Computed values

Within r2SCAN, Zr8C4O3 (C2/m) is found to have a mean Zr Bader volume of 13.6 Å^3, a mean C Bader volume of 14.5 Å^3 and a mean O Bader volume of 11.5 Å^3.

Within r2SCAN, CaYCo4 (F-43m, cubic) is found to have a mean Ca Bader volume of 12.1 Å^3, a mean Y Bader volume of 15.0 Å^3 and a mean Co Bader volume of 16.5 Å^3.